Compound; Space group; Case; Method; Remark; Result
BaSe2Mo2O11; Cmc2_1; biaxially strained by +1.5% in the (010) plane; PBEsol; doubtful; direction-averaged hole mass mh (harmonic mean) 3.933 m0
CdZn4Se4Te; Imm2; -; PBEsol; doubtful; direction-averaged hole mass mh (harmonic mean) 0.530 m0
Ge2H6O2S; Cmcm; -; r2SCAN+D3(BJ); -; direction-averaged hole mass mh (harmonic mean) 1.444 m0
RbSrSb; P4/nmm; -; r2SCAN; -; "direction-averaged hole mass mh (harmonic mean) 1.028 m0; polycrystalline shear modulus in the Voigt-Reuss-Hill approximation 7.37 GPa; E_VRH 19.23 GPa; elastic stiffness c11 32.11 GPa; elastic stiffness c12 3.31 GPa; elastic stiffness c13 12.44 GPa"